{"formula": "La2VIr4Si3", "sg": "#115", "xc": "DFT-r2SCAN", "total magnetic moment [μB per formula unit]": 0.00}
{"formula": "BaIr2Co", "sg": "R3m", "xc": "r2SCAN+rVV10", "remark": "another spin order may be lower", "total magnetic moment [μB per formula unit]": 2.50}
{"formula": "Lu2FeAl3", "sg": "#166", "xc": "DFT-r2SCAN", "total magnetic moment [μB per formula unit]": 2.54}
{"formula": "TiCu3", "sg": "#221", "xc": "r2SCAN+SOC", "total magnetic moment [μB per formula unit]": 1.68}
{"formula": "ScZrInAl", "sg": "P4mm", "xc": "DFT-r2SCAN", "total magnetic moment [μB per formula unit]": 0.53}
{"formula": "melilite-type Sr2ZnGe2OS6", "xc": "r2SCAN+rVV10", "total magnetic moment [μB per formula unit]": 0.00}
{"formula": "Rb3AgTe2", "sg": "#167", "xc": "DFT-r2SCAN", "total magnetic moment [μB per formula unit]": 0.00}
{"formula": "Ba2TiS4", "sg": "#62", "xc": "r2SCAN+rVV10", "total magnetic moment [μB per formula unit]": 0.00}
{"formula": "PdNi7", "sg": "R-3m", "xc": "DFT-PBEsol", "remark": "another spin order may be lower", "total magnetic moment [μB per formula unit]": 4.79}
{"formula": "ZrVO4", "sg": "#7", "xc": "optB88-vdW+U", "remark": "another spin order may be lower", "total magnetic moment [μB per formula unit]": 1.00}
{"formula": "Rb2Ge2O5", "sg": "#167", "xc": "r2SCAN+rVV10", "total magnetic moment [μB per formula unit]": 0.00}
{"formula": "Gd2Co2B3C", "sg": "#1", "xc": "DFT-r2SCAN", "remark": "another spin order may be lower", "total magnetic moment [μB per formula unit]": 14.64}
{"formula": "Sr2LuSbO6", "sg": "#12", "xc": "DFT-r2SCAN", "total magnetic moment [μB per formula unit]": 0.00}
{"formula": "Sr7Mg16NiP16", "sg": "#8", "xc": "r2SCANh", "total magnetic moment [μB per formula unit]": 0.00}
{"formula": "BaCaH4", "sg": "#129", "xc": "HSEsol", "total magnetic moment [μB per formula unit]": 0.00}
{"formula": "BiMnVO5", "sg": "#2", "xc": "r2SCAN+U", "total magnetic moment [μB per formula unit]": 0.00}